Calculated properties

Q: What does r2SCAN+rVV10 with HSE06 band edges give for SnS2 on PbI2 (remark: this method failed a lab check: barrier for holes)?
A: The VBM of the bottom layer relative to the top layer is 0.582 eV.

Q: What does r2SCAN+rVV10 with HSE06 band edges give for MgAl2Se4/MoSTe bilayer (remark: this method failed a lab check: barrier for holes)?
A: The VBM of the bottom layer relative to the top layer is 0.636 eV.

Q: What does r2SCAN+rVV10 with HSE06 band edges give for Bi2Te2Se/SnSe2 bilayer (remark: this method failed a lab check: barrier for holes)?
A: The VBM of the bottom layer relative to the top layer is -0.773 eV.

Q: What does r2SCAN+rVV10 with HSE06 band edges give for Mo0.75W0.25Te2/PbI2 bilayer (remark: this method failed a lab check: barrier for holes)?
A: The VBM of the bottom layer relative to the top layer is -1.792 eV.

Task: estimate the r2SCAN+rVV10 with HSE06 band edges result for CaFI on MoO3 (remark: unreliable, as it has next to no gap; this method failed a lab check: barrier for holes).
Answer: VBM of the bottom layer relative to the top layer -2.20 eV

Task: estimate the r2SCAN+rVV10 with HSE06 band edges result for ZrSe2/PtSe2 bilayer (remark: this method failed a lab check: barrier for holes).
Answer: VBM of the bottom layer relative to the top layer 0.089 eV

Task: estimate the r2SCAN+rVV10 with HSE06 band edges result for SnS2/BiOI bilayer (remark: this method failed a lab check: barrier for holes).
Answer: VBM of the bottom layer relative to the top layer 0.579 eV

Task: estimate the r2SCAN+rVV10 with HSE06 band edges result for Mo0.75W0.25Te2/WS2 bilayer (remark: this method failed a lab check: barrier for holes).
Answer: VBM of the bottom layer relative to the top layer -0.845 eV

Task: estimate the r2SCAN+rVV10 with HSE06 band edges result for InOBr/BiOBr bilayer (remark: this method failed a lab check: barrier for holes).
Answer: VBM of the bottom layer relative to the top layer 0.0322 eV

Q: What does r2SCAN+rVV10 with HSE06 band edges give for PtS2/WTe2 bilayer (remark: this method failed a lab check: barrier for holes)?
A: The VBM of the bottom layer relative to the top layer is 2.02 eV.

Task: estimate the r2SCAN+rVV10 with HSE06 band edges result for MgAl2Se4/phosphorene bilayer (remark: this method failed a lab check: barrier for holes).
Answer: VBM of the bottom layer relative to the top layer -0.00675 eV

Q: What does r2SCAN+rVV10 with HSE06 band edges give for GeS on PdS2 (remark: this method failed a lab check: barrier for holes)?
A: The VBM of the bottom layer relative to the top layer is -0.651 eV.